Simulation summary

According to r²SCAN+rVV10, Laves phase Bi2Cs (Fd-3m) has a stiffness matrix element C11 of 52.3 GPa, a stiffness matrix element C12 of 22.7 GPa and a stiffness matrix element C44 of 10.4 GPa.